Calculated properties

Crystal	Space group	Case	Method	Remark	Midgap formation energy [eV]
Cu2CdGeTe2S2	C2	Er on Cd's site, in the growth that favours it most	r2SCAN with HSE06 band edges	further charges may be stable	1.69